{"compound": "Ti6VCrMn8", "space_group": "I4/mmm", "method": "HSE12", "unit-cell volume [Å³]": 394.7, "number of formula units Z": 2}
{"compound": "Sc3Zr5N8", "space_group": "R-3m", "method": "r²SCAN", "unit-cell volume (hexagonal axes, Z = 3) [Å³]": 565.9}
{"compound": "RbMoBr6", "space_group": "R-3m", "method": "MACE-MPA-0 (machine-learned potential)", "unit-cell volume (hexagonal axes, Z = 3) [Å³]": 866.6}
{"compound": "RuV2O5", "space_group": "P-1", "method": "r²SCAN+U", "unit-cell volume [Å³]": 166.1, "number of formula units Z": 2}
{"compound": "GaB3N4", "space_group": "P-43m", "method": "GGA-PBEsol", "unit-cell volume (8 atoms) [Å³]": 57.02, "volume per atom [Å³]": 7.127}
{"compound": "LaV2O6", "space_group": "C2/m", "method": "SevenNet-0 (machine-learned potential)", "remark": "doubtful: it relaxed to a cell whose proportions differ from the given one's by over 8%", "unit-cell volume [Å³]": 301.4, "number of atoms in the cell": 18}
{"compound": "Ba4Cu3Si20", "space_group": "Pm-3n", "method": "r²SCAN", "unit-cell volume [Å³]": 1103, "number of atoms in the cell": 54, "volume per atom [Å³]": 20.42}
{"compound": "NaAu31S16", "space_group": "R-3m", "method": "B3LYP", "unit-cell volume (hexagonal axes) [Å³]": 3823, "number of formula units Z": 3}
{"compound": "La2Sc2SnSi", "space_group": "I4mm", "method": "MACE-MPA-0 (machine-learned potential)", "unit-cell volume [Å³]": 326.9, "number of formula units Z": 2}
{"compound": "CaLaGaSi", "space_group": "Amm2", "method": "GGA-PBEsol", "unit-cell volume [Å³]": 200.4, "number of atoms in the cell": 8}
{"compound": "HfTaTc", "space_group": "P4/nmm", "method": "r²SCAN", "unit-cell volume [Å³]": 106.7, "number of formula units Z": 2}
{"compound": "HfSi4C5", "space_group": "P3m1", "method": "PET-OMat-S (machine-learned potential)", "unit-cell volume [Å³]": 115.8, "number of formula units Z": 1}
{"compound": "InGaAlN2P", "space_group": "C2", "method": "GGA-PBEsol", "remark": "doubtful: it relaxed to a cell whose proportions differ from the given one's by over 8%", "unit-cell volume [Å³]": 362.6, "number of atoms in the cell": 24}
{"compound": "ordered Hf0.5Ti0.5O2", "space_group": "P-4m2", "method": "SevenNet-l3i5 (machine-learned potential)", "unit-cell volume (6 atoms) [Å³]": 64.03}
{"compound": "NaAlSnPbO6", "space_group": "R3", "method": "mBEEF", "unit-cell volume (hexagonal axes) [Å³]": 353.9, "number of atoms in the cell": 30}
{"compound": "Ti2PdAs2", "space_group": "P63/mmc", "method": "r²SCAN", "unit-cell volume (Z = 2) [Å³]": 168.5}
{"compound": "LaRuZn", "space_group": "P-6m2", "method": "optB88-vdW", "unit-cell volume [Å³]": 66.67, "number of formula units Z": 1}
{"compound": "PbCl2", "space_group": "P42/mnm", "method": "GGA-PBE", "unit-cell volume [Å³]": 207.0, "number of atoms in the cell": 6, "volume per atom [Å³]": 34.49}
{"compound": "beta-NiZn", "space_group": "Pm-3m", "method": "SevenNet-l3i5 (machine-learned potential)", "unit-cell volume (2 atoms) [Å³]": 24.06}
{"compound": "Co2Cu", "space_group": "P2/m", "method": "EAM (force field)", "unit-cell volume [Å³]": 68.05, "number of formula units Z": 2}
{"compound": "Mg2Lu", "space_group": "P63/mmc", "method": "WC", "unit-cell volume (6 atoms) [Å³]": 147.3, "volume per atom [Å³]": 24.55}
{"compound": "Na2PbO2", "space_group": "Pbcn", "method": "r²SCAN", "unit-cell volume (Z = 8) [Å³]": 690.0, "volume per atom [Å³]": 17.25}
{"compound": "Pt8Ni2ZnHg", "space_group": "I4/mmm", "method": "HSE06", "unit-cell volume [Å³]": 356.4, "number of atoms in the cell": 24}
{"compound": "GaTeSe2", "space_group": "P1", "method": "r²SCAN+rVV10", "unit-cell volume (8 atoms) [Å³]": 229.1, "volume per atom [Å³]": 28.64}
{"compound": "ZrTa5C6", "space_group": "P-3m1", "method": "GGA-PBE", "unit-cell volume [Å³]": 137.9, "number of formula units Z": 1}
{"compound": "AuAsO4", "space_group": "Cc", "method": "r²SCAN+rVV10", "unit-cell volume [Å³]": 353.8, "number of atoms in the cell": 24, "volume per atom [Å³]": 14.74}
{"compound": "ScTi2Al5", "space_group": "P4/mmm", "method": "GGA-PBEsol", "unit-cell volume [Å³]": 131.8, "number of atoms in the cell": 8, "volume per atom [Å³]": 16.48}
{"compound": "Rb3Ta2NCl10", "space_group": "I4/mmm", "method": "r²SCAN+rVV10", "unit-cell volume [Å³]": 897.6, "number of atoms in the cell": 32, "volume per atom [Å³]": 28.05}
{"compound": "Zr2InAs", "space_group": "Cm", "method": "LDA", "unit-cell volume (Z = 2) [Å³]": 170.5}
{"compound": "Cs2AuAs", "space_group": "Cmcm", "method": "r²SCAN", "unit-cell volume (Z = 4) [Å³]": 591.7}
{"compound": "Na3PuV2Se6", "space_group": "C2/m", "method": "r²SCAN", "unit-cell volume [Å³]": 541.7, "number of atoms in the cell": 24}
{"compound": "Ti2NiSi6", "space_group": "Immm", "method": "SevenNet-l3i5 (machine-learned potential)", "remark": "doubtful: it relaxed to a cell whose proportions differ from the given one's by over 8%", "unit-cell volume [Å³]": 281.6, "number of formula units Z": 2}